DFT results

Within DFT-r2SCAN, SrPdIn [Pbcm] is found to have a real permittivity ε′ at 633 nm of -8.3 and an imaginary part of the dielectric constant at a wavelength of 633 nm of 15.
LaPt$_2$Ga$_3$ [Cmcm] was studied in DFT-r2SCAN, where its real permittivity ε′ at 633 nm equals -1.9 and its imaginary part of the dielectric constant at a wavelength of 633 nm equals 22.
Within r2SCAN+rVV10, Ag$_2$BiGeTe$_4$ [I$\bar{4}$2m] is found to have a real permittivity ε′ at 633 nm of 7.6 and an imaginary part of the dielectric constant at a wavelength of 633 nm of 8.8.
Sr$_4$Cu [Pm$\bar{3}$m] was studied in DFT-r2SCAN, where its real permittivity ε′ at 633 nm equals -8.4 and its imaginary part of the dielectric constant at a wavelength of 633 nm equals 6.8.
Within DFT-r2SCAN, SrAu$_5$Al$_2$ [Immm] is found to have a real permittivity ε′ at 633 nm of -15 and an imaginary part of the dielectric constant at a wavelength of 633 nm of 17.
Ca8NiAu2 [C2/m] was studied in DFT-r2SCAN, where its real permittivity ε′ at 633 nm equals -9.8 and its imaginary part of the dielectric constant at a wavelength of 633 nm equals 8.7.
Ce$_3$UO$_8$ [R$\bar{3}$m] was studied in r2SCAN+U, where its real permittivity ε′ at 633 nm equals 6.3 and its imaginary part of the dielectric constant at a wavelength of 633 nm equals 0.26.
Within DFT-r2SCAN, LaPdCu$_2$ [Cmcm] is found to have a real permittivity ε′ at 633 nm of -3.0 and an imaginary part of the dielectric constant at a wavelength of 633 nm of 16.